Computed values

Within r2SCAN, La2Rh4IrSb3 [P-4m2] is found to have a density of 9.84 g/cm^3. Within HSE06, BrNiO [#129] is found to have a calculated VBM–CBM gap of 0.0 eV. Mg3Sc4Rh [P4/mmm] was studied in optB86b-vdW (remark: doubtful: a missing or small moment may come from starting with too little spin, or none), where its largest local magnetic moment (spin contribution) equals 0.000 Bohr magnetons. Within r2SCAN, GaMnTi [#194] is found to have an absolute value of the nuclear quadrupole coupling constant of manganese of 50.8 MHz, a Mn NQR frequency ν_NQR (highest line) of 15.2 MHz, a Ga-site Vzz of 7.72 ×10²¹ V/m², a ηQ(Ga) of 0.00, an absolute value of the nuclear quadrupole coupling constant of gallium of 31.9 MHz and a Ga NQR frequency ν_NQR (highest line) of 16.0 MHz.